{"formula": "LaAu4Ge", "sg": "Cmcm", "xc": "r2SCAN meta-GGA", "maximum ρλ over the transport axes [×10⁻¹⁶ Ω m²]": 37.0}